Simulation summary

1. NaCuO2 (C2/m): SevenNet-l3i5 (machine-learned potential) unit-cell volume 96.63 Å³, number of formula units Z 2
2. VCl2 (C2/m): DFT-LDA unit-cell volume (6 atoms) 110.7 Å³
3. Tl2PbZrSe4 (C2/c): r2SCAN meta-GGA unit-cell volume 921.3 Å³, number of atoms in the cell 32
4. Y2CoAsO7 (Imma): PBE+U unit-cell volume (Z = 4) 508.6 Å³, volume per atom 11.56 Å³
5. cubic perovskite YAlO3: PBE+U unit-cell volume 51.19 Å³, number of formula units Z 1
6. La4Y2C3Se3 (C2/m): GGA-PBEsol unit-cell volume 538.0 Å³, number of formula units Z 2
7. BaAgSi (P213): r2SCAN meta-GGA unit-cell volume 329.6 Å³, number of atoms in the cell 12
8. alarsite (AlAsO4): r2SCAN meta-GGA unit-cell volume 247.9 Å³, number of formula units Z 3
9. BaPbO3 (R3m): HISS unit-cell volume (hexagonal axes) 228.0 Å³, number of atoms in the cell 15, volume per atom 15.20 Å³
10. NbNi (P4/mmm): AM05 unit-cell volume (2 atoms) 27.78 Å³, volume per atom 13.89 Å³
11. L21 Ni2ZrAl: HSEsol unit-cell volume (16 atoms) 219.8 Å³
12. BaCd2AgZn (I4mm): HSE06 hybrid DFT unit-cell volume (10 atoms) 264.5 Å³
13. TiSiC2 (P3m1): PET-OMAD-S (machine-learned potential) unit-cell volume 46.37 Å³, number of formula units Z 1, volume per atom 11.59 Å³
14. ordered Ge0.25Si0.75 (R3m): PET-MAD-S 1.6 (machine-learned potential) unit-cell volume (hexagonal axes, 12 atoms) 249.1 Å³
15. CsCl3 (R-3m): MACE-MPA-0 (machine-learned potential) unit-cell volume (hexagonal axes) 422.7 Å³, number of atoms in the cell 12
16. B2 AuZn (Pm-3m): BLYP unit-cell volume 35.15 Å³, number of formula units Z 1
17. Mo2Ti2CN (Pm): GGA-PBE unit-cell volume 73.95 Å³, number of atoms in the cell 6, volume per atom 12.33 Å³
18. RbAlF4 (Pmmn): r2SCAN meta-GGA unit-cell volume 327.4 Å³, number of atoms in the cell 24
19. Rh (P63/mmc): r2SCAN meta-GGA unit-cell volume 54.96 Å³, number of atoms in the cell 4, volume per atom 13.74 Å³
20. Co2AlB2 (I41/amd): r2SCAN meta-GGA unit-cell volume 178.2 Å³, number of atoms in the cell 20
21. CsAgP2 (Pcca): r2SCAN+rVV10 unit-cell volume (16 atoms) 451.7 Å³
22. AgTaO3 (R-3c): r2SCAN+rVV10 unit-cell volume (hexagonal axes) 360.0 Å³, number of formula units Z 6
23. La11Cr4ThN20 (P422): r2SCAN meta-GGA unit-cell volume 527.4 Å³, number of atoms in the cell 36
24. MgTaGe (P4/nmm): MS1 unit-cell volume 110.4 Å³, number of atoms in the cell 6
25. TaB12 (Fm-3m): PET-OMat-S (machine-learned potential) unit-cell volume 394.2 Å³, number of atoms in the cell 52, volume per atom 7.580 Å³
26. BaPb2S3 (Immm): r2SCAN meta-GGA unit-cell volume (Z = 2) 345.3 Å³, volume per atom 28.78 Å³
27. La2Rh3AgGe4 (P-4m2): r2SCAN meta-GGA unit-cell volume 192.2 Å³, number of atoms in the cell 10
28. Ti2Ag (I4/mmm): r2SCAN+D3(BJ) unit-cell volume 100.2 Å³, number of formula units Z 2
29. CsCl-type CoAl: GGA-PBE unit-cell volume (Z = 1) 23.32 Å³
30. FeSi-type RuSi: r2SCAN meta-GGA unit-cell volume 104.2 Å³, number of formula units Z 4, volume per atom 13.02 Å³
31. TiFeRuSi (F-43m): r2SCAN meta-GGA unit-cell volume 197.3 Å³, number of formula units Z 4, volume per atom 12.33 Å³
32. NdCr2Si2C (P4/mmm): r2SCAN meta-GGA unit-cell volume (Z = 1) 87.12 Å³, volume per atom 14.52 Å³